Calculated properties

* tetragonal CuGaS₂(110)/orthorhombic YAlO₃(100): r2SCAN+rVV10 ideal work of separation (W_sep) 1.34 J/m^2, shortest interatomic distance across the interface 1.91 Å, interfacial dipole 1.25 eV
* hexagonal MoS₂(0001)/monoclinic In₂Si₂O₇(110): r2SCAN+rVV10 ideal work of separation (W_sep) 0.344 J/m^2, shortest interatomic distance across the interface 2.81 Å, interfacial dipole -0.292 eV
* CaZr4Ir5 (P4/mmm): DFT-r2SCAN theoretical energy gap 0.00 eV
* monoclinic ZrO₂, yttrium substituting for zirconium adjacent to an oxygen vacancy (Y(Zr)–V(O)): DFT-r2SCAN binding energy Eb (Y(Zr)⁻¹ + V(O)⁺² → (Y(Zr)-V(O))⁺¹, > 0 is attractive) 0.64 eV, binding energy Eb (Y(Zr)⁻¹ + V(O)⁺¹ → (Y(Zr)-V(O))⁰, > 0 is attractive) 0.43 eV, binding energy Eb (Y(Zr)⁻¹ + V(O)⁰ → (Y(Zr)-V(O))⁻¹, > 0 is attractive) 0.01 eV
* Na2In2GeSe6 (Cc): optB86b-vdW lattice parameter along the a axis 12.772 Å, b-axis lattice constant 8.132 Å, lattice parameter c 12.882 Å, β 108.95 °
* Ti₃Co₂₀B₆ (Fm-3m, cubic): DFT-r2SCAN occupation n_3d per Ti atom 2.9, centre of gravity of the occupied Ti 3d states with respect to the Fermi energy -2.54 eV, occupation n_3d per Co atom 7.8, centre of gravity of the occupied Co 3d states with respect to the Fermi energy -2.58 eV, occupation n_2p per B atom 2.9, centre of gravity of the occupied B 2p states with respect to the Fermi energy -4.61 eV
* La₂PtCu (Pmc2₁, orthorhombic): DFT-r2SCAN bulk modulus B 70 GPa
* HfSeTe (P3m1, trigonal), +3.6% uniaxial strain along [11-20]: rVV10 average volume per atom 29.0 Å^3/atom